Within OFR2, VW4Ge3 in I4/mcm is found to have a DOS near EF (about ±0.4 eV) of 0.533 states/eV per atom.
Within r²SCAN+SOC, a neutral vacant Ag site in Ba2SrAg2 in P4/mbm (cell size N_atoms = 30) is found to have a DOS near EF (about ±0.4 eV) of 0.798 states/eV per atom.
A neutral Hf-on-Y antisite in YHf2N3 in Immm (30-atom cell) was studied in hybrid DFT (HSE06), where its DOS near EF (about ±0.4 eV) equals 0.232 states/eV per atom.
SnHf2MoS8 in C2/m was studied in hybrid DFT (HSE06), where its DOS near EF (about ±0.4 eV) equals 0.189 states/eV per atom.
Within vdW-DF-cx, a Ga-for-Ge substitution in ScRu2Ge2 in I4/mmm (doped with 25% gallium) is found to have a DOS near EF (about ±0.4 eV) of 0.655 states/eV per atom.
FePt3Ni2 in P-1 (P-1-type ordering) was studied in DFT (PBEsol), where its DOS near EF (about ±0.4 eV) equals 1.103 states/eV per atom, its near-EF spin polarization equals -36.92 %, its maximum spin magnetic moment on a single atom equals 3.045 μB and its configurational energy (C2/m ordering taken as zero) equals -7.121 meV/atom.
InGa6N4As3 in R3m (+1% biaxial strain in the (0001) plane) was studied in r²SCAN+SOC, where its DOS near EF (about ±0.4 eV) equals 0.085 states/eV per atom.
Within WC, an In-for-Al substitution in Ag2ZnAlTe4 in I-4 (1/4 substitution) is found to have a DOS near EF (about ±0.4 eV) of 0.516 states/eV per atom.
Within hybrid DFT (HSE06), Zr3Ti2NbN6 in P3m1 is found to have a DOS near EF (about ±0.4 eV) of 0.320 states/eV per atom.
Within DFT (r2SCAN), ZrTi3B2 in P-1 (-1.5% (100) biaxial strain) is found to have a DOS near EF (about ±0.4 eV) of 0.672 states/eV per atom, a strain energy of 6.755 meV/atom and a mean in-plane stress σ∥ (positive = tensile) of -5.270 GPa.
Within optPBE-vdW, an Ir-for-Pt substitution (site 2 of 3) in Pt3Si in C2/m (1/24 substitution) is found to have a DOS near EF (about ±0.4 eV) of 0.382 states/eV per atom.
Within hybrid DFT (HSE06), a W-for-Hf substitution in HfTa5C6 in P-3m1 (1/4 substitution) is found to have a DOS near EF (about ±0.4 eV) of 0.245 states/eV per atom.
Within OFR2, PtPd3Se8 in C2/m is found to have a DOS near EF (about ±0.4 eV) of 0.364 states/eV per atom.
Ti5MoAl2C4 in P3m1 was studied in DFT (r2SCAN), where its DOS near EF (about ±0.4 eV) equals 0.316 states/eV per atom.
Ta6C5 in C2/m was studied in DFT (LDA), where its DOS near EF (about ±0.4 eV) equals 0.324 states/eV per atom.
Within r²SCAN+rVV10, Zr substituting for Hf in Hf6NO in P-31c (2.78% Zr) is found to have a DOS near EF (about ±0.4 eV) of 0.485 states/eV per atom.
Within r²SCAN+D3(BJ), Ni3GeSe2 in P63/mmc (on the lattice of Ni3GeTe2) is found to have a DOS near EF (about ±0.4 eV) of 0.694 states/eV per atom.
Ba2AlTe4 in P21/m was studied in hybrid DFT (HSE06), where its DOS near EF (about ±0.4 eV) equals 0.061 states/eV per atom.
ScPdAuZn in F-43m was studied in r²SCAN+SOC, where its DOS near EF (about ±0.4 eV) equals 0.453 states/eV per atom.
Ba3Al2GeSi in C2/c was studied in BEEF-vdW, where its DOS near EF (about ±0.4 eV) equals 0.485 states/eV per atom.
Within DFT (PBEsol), B substituting for S in rock-salt ScS in Fm-3m (3.7% B) is found to have a DOS near EF (about ±0.4 eV) of 0.465 states/eV per atom.
Within hybrid DFT (HSE06), a Mo-for-Ti substitution (site 2 of 3) in HfTi3N4 in C2/m (1/18 substitution) is found to have a DOS near EF (about ±0.4 eV) of 0.313 states/eV per atom.
HfTi6SiC4 in P-6m2 was studied in optB88-vdW, where its DOS near EF (about ±0.4 eV) equals 0.465 states/eV per atom.
WPt in Pmma was studied in DFT (PBEsol), where its DOS near EF (about ±0.4 eV) equals 0.613 states/eV per atom, its Hill shear modulus equals 165.7 GPa, its Hill Young's modulus EH equals 425.5 GPa, its highest phonon frequency at q = 0 for the cell used in the calculation equals 189.0 cm^-1, its ν_VRH equals 0.284 and its longitudinal sound velocity vl (polycrystalline) equals 5.126 km/s.